Formula	Space group	Method	Result
Tl2ZnMnF6	Fm-3m	r²SCAN+SOC	magnetic anisotropy constant K -0.036 MJ/m³; magnetocrystalline anisotropy energy -0.033 meV per magnetic atom
MnInCrS4	Imma	r²SCAN+SOC	magnetic anisotropy constant K 0.029 MJ/m³; magnetocrystalline anisotropy energy 0.013 meV per magnetic atom
YNi4Pt8	I4/mmm	r²SCAN+SOC	magnetic anisotropy constant K -2.06 MJ/m³; magnetocrystalline anisotropy energy -0.62 meV per magnetic atom; μ₀M_spin 0.34 T
Zr2FePdCu2In2	P-4m2	r²SCAN+SOC	magnetic anisotropy constant K 0.064 MJ/m³; magnetocrystalline anisotropy energy 0.054 meV per magnetic atom